DFT results

| Compound | Symmetry | Theory | Volume-normalized absorption cross section of a small nanosphere in water (400–700 nm) [μm²/μm³] | Volume-normalized absorption cross section of a small nanosphere in water (700–1350 nm) [μm²/μm³] |
|---|---|---|---|---|
| Zr₆RuSb₂ | P-62m | r2SCAN | 15 | 4.9 |
| Y6RhP2Se3 | C2/m | r2SCAN | 14 | 15 |
| Sr₂Cu₃P₄ | Ibam | r2SCAN | 9.5 | 6.3 |
| Zr₄PtZn | I422 | r2SCAN | 17 | 4.0 |
| NbW2Mo3 | Cmmm | r2SCAN | 10 | 4.2 |
| Zr₂Ni₂Cu | P4/mbm | r2SCAN | 13 | 5.3 |
| Ag3Te2S | Cmcm | r2SCAN+rVV10 | 13 | 16 |
| MgRu2Si2 | I4/mmm | r2SCAN | 19 | 3.1 |
| Mg₃Ni₄P₄ | Immm | r2SCAN | 14 | 8.0 |
| TbAg₂Si₂ | I4/mmm | r2SCAN | 16 | 6.9 |
| TaVMoFe | F-43m | r2SCAN | 9.7 | 3.5 |
| YRuPd2Ga4 | R-3m | r2SCAN | 16 | 5.9 |
| EuRu₂P₂ | I4/mmm | r2SCAN | 17 | 7.1 |
| Zr4SiC2Sb | P-6m2 | r2SCAN | 15 | 6.4 |
| HfTa2B6 | P6/mmm | r2SCAN | 22 | 3.3 |
| LaPt₄Al₆ | P-6m2 | r2SCAN | 20 | 5.3 |
| HfZr₂Ni₄P₄ | Pm | r2SCAN | 13 | 4.1 |
| VFePdPt | I-4m2 | r2SCAN | 10 | 3.2 |
| YbCuW₂O₈ | P2/c | r2SCAN | 5.3 | 0.61 |
| YCoGa₃Ge | I4mm | r2SCAN | 11 | 4.7 |
| Sr₂Ir₂Ga₃ | C2/m | r2SCAN | 20 | 6.6 |
| CaAu₃Bi | Cmcm | r2SCAN | 22 | 4.8 |
| Sc4Pd5Pt | C2/m | r2SCAN | 20 | 7.0 |
| LaPdO₃ | R-3c | r2SCAN | 25 | 13 |
| La₂Au₃Sb | Fmmm | r2SCAN | 16 | 5.6 |
| NiZn₄ | I4/m | r2SCAN | 12 | 4.1 |
| YZr₃Al₈ | P3m1 | r2SCAN | 11 | 4.1 |
| Ni₂Au₂In | Imma | r2SCAN | 18 | 5.6 |
| SrRuRhGe2 | I-4m2 | r2SCAN | 16 | 7.3 |
| La₂Pt₃Zn₂ | Cmcm | r2SCAN | 16 | 4.8 |
| V2FeRh | P4/mmm | r2SCAN | 12 | 4.1 |
| La6Mg5Sb | Cmmm | r2SCAN | 21 | 4.5 |